Within r²SCAN+rVV10, CrSe2 (space group R3m, no. 160) (at 600 kelvin) is found to have a lattice thermal conductivity (kL) of 13 W/(m K), a phonon thermal conductivity of the isotopically pure crystal of 13 W/(m K), a phonon thermal conductivity for a grain size of 100 nm of 8.0 W/(m K), a phonon thermal diffusivity of 6.4 mm²/s, an isochoric heat capacity per unit volume of 2.01 MJ/(m³ K) and a Cv-weighted anharmonic phonon linewidth as % of frequency of 1.8.
Within r2SCAN, Er2S3 (space group Pnma, no. 62) (at 600 kelvin) is found to have a lattice thermal conductivity (kL) of 1.8 W/(m K), a phonon thermal conductivity of the isotopically pure crystal of 1.8 W/(m K), a phonon thermal conductivity for a grain size of 100 nm of 1.5 W/(m K), a phonon thermal diffusivity of 0.90 mm²/s, an isochoric heat capacity per unit volume of 1.94 MJ/(m³ K) and a Cv-weighted anharmonic phonon linewidth as % of frequency of 4.1.
NiMn2O4 (space group Imma, no. 74) (at 300 kelvin) was studied in r²SCAN+U, where its lattice thermal conductivity (kL) equals 20 W/(m K), its phonon thermal conductivity of the isotopically pure crystal equals 20 W/(m K), its phonon thermal conductivity for a grain size of 100 nm equals 10 W/(m K), its phonon thermal diffusivity equals 6.6 mm²/s, its isochoric heat capacity per unit volume equals 2.99 MJ/(m³ K) and its Cv-weighted anharmonic phonon linewidth as % of frequency equals 0.93.
Within r2SCAN, FeAsP (space group P21/c) (at 600 K) is found to have a κL,a of 12 W/(m K), a κL along b of 16 W/(m K) and a c-axis lattice thermal conductivity of 16 W/(m K).
Nd2Be2SiO7 (space group P-421m) (at 300 K) was studied in r2SCAN, where its κL,a equals 8.4 W/(m K), its κL along b equals 8.4 W/(m K) and its c-axis lattice thermal conductivity equals 9.4 W/(m K).
tetragonal chalcocite (Cu2S) (at 300 kelvin) was studied in r2SCAN, where its κL,a equals 1.2 W/(m K), its κL along b equals 1.2 W/(m K) and its c-axis lattice thermal conductivity equals 0.90 W/(m K). Experiment gives Cu2S (phase not stated) a thermal conductivity of 0.00418 W/(cm K) (293.2 K).
Within r2SCAN, Al3O3N (space group R-3m) (at 300 K) is found to have a lattice thermal conductivity (kL) of 42 W/(m K), a phonon thermal conductivity of the isotopically pure crystal of 42 W/(m K), a phonon thermal conductivity for a grain size of 100 nm of 21 W/(m K), a phonon thermal diffusivity of 15 mm²/s, an isochoric heat capacity per unit volume of 2.89 MJ/(m³ K) and a Cv-weighted anharmonic phonon linewidth as % of frequency of 0.64.
Within r²SCAN+rVV10, CdS (space group P63mc, no. 186) (at 300 kelvin) is found to have a lattice thermal conductivity (kL) of 9.0 W/(m K), a phonon thermal conductivity of the isotopically pure crystal of 9.3 W/(m K), a phonon thermal conductivity for a grain size of 100 nm of 4.4 W/(m K), a phonon thermal diffusivity of 5.9 mm²/s, an isochoric heat capacity per unit volume of 1.53 MJ/(m³ K) and a Cv-weighted anharmonic phonon linewidth as % of frequency of 0.91. When CdS (wurtzite, P63mc) is measured, the thermal conductivity is 0.16 W/(cm K) (298 K).